| Crystal | Space group | Method | Result |
|---|---|---|---|
| IrF4 | Fdd2, No. 43 | r2SCAN | highest spin moment of any atom 0.697 μB |
| Tm4Na5Si4O16F | I-4, No. 82 | r2SCAN | second-order elastic constant C16 -9.4 GPa |